compound, symmetry, system, method, remark, surface energy [J/m2]
ZnIr2Sc3, P4/mmm, "(110)-oriented surface, thickness t = 4.5 Å", PET-OMAD-S (machine-learned potential), -, 1.5
IrMgSr3O6, R-3c, "(11-20)-oriented surface, terminated by 2 Sr, with 2 O beneath", DFT-r2SCAN, -, 1.1
W7Mo24Zn, Fm-3m, (111) surface, DFT-r2SCAN, -, 3.3
BiRbO3, Pm-3m, (110)-oriented surface, DFT-r2SCAN, -, 0.8
BeF2, Cm, (100)-oriented surface, r²SCAN+rVV10, -, 0.3
ZnCd5Te6, P31m, "(10-10)-oriented surface, thickness t = 6.8 Å", DFT-HSE06, -, 0.2
TaCoSr2O6, Cm, (010)-oriented surface, DFT-r2SCAN, -, 1.1
ordered CoSb2.25As0.75, R3, "(11-20)-oriented surface, nonmagnetic calculation", r²SCAN+rVV10, may be polar, 1.2
B2 NiSi, Pm-3m, "(110)-oriented surface, NiSi-terminated, with NiSi beneath", DFT-r2SCAN, -, 0.5
WVO4, Pbcn, (001)-oriented surface, DFT-r2SCAN, -, 1.1
Co3Nb2Ge, P63/mmc, (10-11)-oriented surface, DFT-r2SCAN, -, 2.5
MnCoB3, Cmcm, (101) surface, DFT-r2SCAN, -, 1.8